Simulation summary

## monoclinic Ba2Ru3O10 (space group C2/m, monoclinic)
SevenNet-0 (machine-learned potential) results
unit cell volume (30 atoms): 448.9 Å³

## C26H10N4Te4 (space group P-1)
r2SCAN+D3(BJ) results
cell volume V: 595.4 Å³
number of atoms in the cell: 44

## EuGe2-type SrGe2
DFT (r2SCAN) results
unit cell volume: 76.11 Å³
number of formula units Z: 1

## monoclinic BiAlO3 (space group P2_1/m, monoclinic)
DFT (PBEsol) results
volume of the conventional unit cell (Z = 2): 130.2 Å³

## hexagonal BaSr (space group P6_3/mmc, hexagonal)
PET-MAD-S 1.6 (machine-learned potential) results
volume of the unit cell: 239.4 Å³
number of formula units Z: 2

## orthorhombic Ce2CoZrS5 (space group Cmc2_1, orthorhombic)
DFT (r2SCAN) results
unit cell volume (36 atoms): 742.3 Å³

## orthorhombic LaCrS3 (space group Pnma, orthorhombic)
hybrid DFT (HSE06) results
cell volume: 394.3 Å³
number of atoms in the cell: 20

## fergusonite YNbO4 (space group C2/c)
MACE-MPA-0 (machine-learned potential) results
conventional cell volume (24 atoms): 308.8 Å³
volume per atom: 12.87 Å³

## hexagonal YPt3B (space group P-6m2, hexagonal)
DFT (r2SCAN) results
volume of the conventional unit cell: 79.10 Å³
number of atoms in the cell: 5

## CuMg2Ta2O8 (space group C2/c)
DFT (r2SCAN) results
volume of the conventional unit cell (Z = 4): 576.2 Å³

## SrZn2Si2 (space group Imm2)
MACE-MPA-0 (machine-learned potential) results
cell volume (Z = 2): 197.2 Å³
volume per atom: 19.72 Å³

## tetragonal BaSr3Sn4O12 (space group P-42m, tetragonal)
MACE-MPA-0 (machine-learned potential) results
unit cell volume: 279.3 Å³
number of formula units Z: 1

## hexagonal Li2O (space group P6_3mc, hexagonal)
DFT (PBE) results
volume of the unit cell: 51.78 Å³
number of atoms in the cell: 6

## CsHgBr3 (space group Pm-3m)
DFT (r2SCAN) results
unit cell volume (5 atoms): 176.5 Å³

## Zr6Co16Ge7 (space group Fm-3m)
DFT (r2SCAN) results
unit cell volume: 1550 Å³
number of atoms in the cell: 116

## tetragonal BaAg2Se2 (space group I4/mmm, tetragonal)
DFT (PBE) results
volume of the conventional unit cell (10 atoms): 255.0 Å³

## chalcopyrite ZnGeAs2 (space group I-42d)
DFT (r2SCAN) results
unit-cell volume: 360.5 Å³
number of atoms in the cell: 16
volume per atom: 22.53 Å³

## trigonal MgBe2N2 (space group P-3m1, trigonal)
PBEsol+D3 results
cell volume V: 37.61 Å³
number of formula units Z: 1
volume per atom: 7.522 Å³

## D03 WTa3 (space group Fm-3m, cubic)
optB88-vdW results
cell volume V (Z = 4): 280.4 Å³

## InGa2Al3P2N4 (space group Cm)
SCAN results
unit cell volume (24 atoms): 344.6 Å³

## LaCd2 (space group P6/mmm)
DFT (r2SCAN) results
volume of the unit cell: 80.40 Å³
number of atoms in the cell: 3
volume per atom: 26.80 Å³

## orthorhombic K3AgCl4 (space group Pmm2, orthorhombic)
DFT (r2SCAN) results
cell volume: 228.6 Å³
number of formula units Z: 1
volume per atom: 28.57 Å³

## tetragonal Ba2BiO (space group I4/mcm, tetragonal)
DFT (PBE) results
unit cell volume (16 atoms): 543.4 Å³
volume per atom: 33.96 Å³

## tetragonal HfPtCu2 (space group P4/mmm, tetragonal)
HSE12s results
cell volume (4 atoms): 61.97 Å³
volume per atom: 15.49 Å³